DFT results

Formula	Space group	Functional	Electronic heat capacity coefficient γel (r2SCAN functional) [mJ/(mol K²)]
Lu₃CO₂	C2/c, No. 15	r2SCAN with the coupling to phonons	3.39
Sc₄Ga₃Ge	Imm2, No. 44	r2SCAN with the coupling to phonons	22.08